Computed values

| Formula | Space group | Functional | Remark | B/G | Compressional wave velocity [km/s] | Transverse wave speed cT [km/s] | Average sound velocity [km/s] | Debye temp. [K] | κ_min [W/m·K] |
|---|---|---|---|---|---|---|---|---|---|
| monoclinic Ba3Zn2Sb2As2 | C2/m | r2SCAN+rVV10 | metallic, and in good metals electrons carry most of the heat | 1.65 | 3.56 | 2.06 | 2.29 | 218 | 0.44 |